Simulation summary

- FePtSi2 (P21): PET-OMat-S (machine-learned potential) cell volume 101.2 Å³, number of atoms in the cell 8, volume per atom 12.65 Å³